{"formula": "PdV3S6", "sg": "P-1", "xc": "r2SCAN", "C44 [GPa]": 35.0, "C55 [GPa]": 31.4, "C66 [GPa]": 46.3, "C14 [GPa]": -5.3, "C15 [GPa]": 8.3, "C16 [GPa]": -9.9}
{"formula": "Cu2Sc2O5", "sg": "Pna21", "xc": "r2SCAN", "high-frequency edge of the phonon DOS [1/cm]": 668, "maximum longitudinal phonon frequency at the Gamma point [1/cm]": 668, "phonon band center [1/cm]": 343, "Debye temp. (from avg. phonon frequency) [K]": 657, "largest gap in the vibrational density of states (VDOS) [1/cm]": 0, "zero-point energy correction [meV atom⁻¹]": 63.7}
{"formula": "C14H16CuN8O10", "sg": "No. 2", "xc": "r²SCAN+rVV10", "EFG V_zz (Cu) [×10²¹ V/m²]": -14.6, "EFG asymmetry parameter η at the Cu site": 0.13, "modulus of the copper nuclear quadrupole coupling e²Qq/h [MHz]": 77.6, "highest NQR transition frequency for Cu [MHz]": 38.9}
{"formula": "HfSc3", "sg": "No. 44", "xc": "r2SCAN", "on-site magnetic moment m_Hf [μ_B]": 0.08}
{"formula": "ordered CeI0.5Cl2.5", "sg": "No. 6", "xc": "r²SCAN+U shifted to the HSE06 gap", "n(0)": 1.87, "high-frequency relative permittivity": 3.50, "index of refraction at 589 nm": 1.90, "Δn (long-wavelength limit)": 0.059, "Δn at 589 nm": 0.064, "Abbe coefficient": 40}
{"formula": "C2OS3Y6", "sg": "No. 12", "xc": "r2SCAN", "nearest-neighbour Y–C distance [Å]": 2.50, "nearest-neighbour Y–O distance [Å]": 2.54, "nearest-neighbour Y–S distance [Å]": 2.75}
{"formula": "Tl deposited on Si(100)", "xc": "r2SCAN", "interface energy [J/m²]": 0.921}
{"formula": "BaF4Pd", "sg": "No. 140", "xc": "r²SCAN+SOC", "valence-band spin splitting [meV]": 0.00, "valence-band linear Rashba/Dresselhaus spin-splitting coefficient [eV Å]": 0.00, "conduction-band spin splitting Δ_c [meV]": 0.00, "k-linear conduction-band spin-splitting coefficient [eV Å]": 0.00}
{"formula": "Bi3LaMg3", "sg": "No. 176", "xc": "r²SCAN+SOC", "valence-band spin splitting [meV]": 0.00, "valence-band linear Rashba/Dresselhaus spin-splitting coefficient [eV Å]": 0.00, "conduction-band spin splitting Δ_c [meV]": 0.00, "k-linear conduction-band spin-splitting coefficient [eV Å]": 0.00}
{"formula": "Ga3Mg3PdPt2", "sg": "No. 189", "xc": "r2SCAN", "bandgap calculated with spin–orbit coupling (SOC) [eV]": 0.00}
{"formula": "GeRbS5Ta", "sg": "No. 2", "xc": "r²SCAN+rVV10", "C11 [GPa]": 91.2, "C12 [GPa]": 6.0, "C13 [GPa]": 14.4, "C22 [GPa]": 31.1, "C23 [GPa]": 19.9, "C33 [GPa]": 50.7}
{"formula": "Fe2Te3Tl", "sg": "No. 63", "case": "parallel spin alignment", "xc": "PBEsol", "total magnetic moment per atom [Bohr magnetons per atom]": 0.58}
{"formula": "F10FrLa3", "sg": "No. 225", "xc": "r2SCAN", "EFG V_zz (Fr) [×10²¹ V/m²]": 0.00, "EFG V_zz (La) [×10²¹ V/m²]": 4.10, "EFG asymmetry parameter η at the La site": 0.00, "modulus of the lanthanum nuclear quadrupole coupling e²Qq/h [MHz]": 20.4, "highest NQR transition frequency for La [MHz]": 4.37}
{"formula": "NaNpO6Ti", "sg": "No. 163", "xc": "r2SCAN", "O 2p electron count per atom (filled states)": 4.6, "occupied O 2p band center relative to the valence band maximum [eV]": -2.15}
{"formula": "P-4m2 AlInP2(112) [zincblende (110)] on R-3m TlBiTe2(10-14)", "xc": "r²SCAN+rVV10", "work of separation (WoS) [J/m²]": 0.47, "minimum distance across the interface d_min [Å]": 2.51, "interfacial dipole energy [eV]": 0.47}
{"formula": "CoCuIrSi", "sg": "No. 216", "xc": "r2SCAN", "bulk modulus [GPa]": 228}
{"formula": "Fe2Pt2Rh", "sg": "No. 12", "xc": "r2SCAN", "C44 [GPa]": 95.1, "C55 [GPa]": 59.6, "C66 [GPa]": 122, "C15 [GPa]": 30.1, "C25 [GPa]": -22.7, "C35 [GPa]": -23.5}
{"formula": "CuPt", "sg": "No. 5", "case": "-1.2% (100) biaxial strain", "xc": "r2SCAN", "calculated E_gap [eV]": 0.00}
{"formula": "Cd4Te2SeS", "sg": "I-42m", "xc": "HSE06+SOC", "S_a (undoped, 600 K) [uV/K]": -619, "S_a (undoped, 900 K) [uV/K]": -423, "Seebeck tensor component S_cc at 600 K without doping [uV/K]": -787, "Seebeck tensor component S_cc at 900 K without doping [uV/K]": -527}
{"formula": "Bi4Pd15Sb", "sg": "No. 123", "xc": "r2SCAN", "mean atomic volume [Å3/atom]": 17.1}
{"formula": "Mn2PtS6", "sg": "C2/m", "case": "(20-1) surface, ending in 3 S over Mn2Pt, from the bulk band edges", "xc": "r²SCAN+rVV10", "conduction band minimum below the vacuum level [eV]": 5.36}
{"formula": "Ca2O6TaW", "sg": "No. 11", "xc": "HSE06", "calculated E_gap [eV]": 1.65}
{"formula": "F6TaV", "sg": "No. 166", "xc": "r²SCAN+SOC", "magnetic polarization J (spin only) [T]": 0.18}
{"formula": "B2CsO6Ta", "sg": "No. 31", "case": "valence-band holes", "xc": "r²SCAN+SOC", "S (300 K, doping 1e+18 cm⁻³) [uV/K]": 736, "S (300 K, doping 1e+19 cm⁻³) [uV/K]": 538, "S (300 K, doping 1e+20 cm⁻³) [uV/K]": 341, "S (300 K, doping 1e+21 cm⁻³) [uV/K]": 150}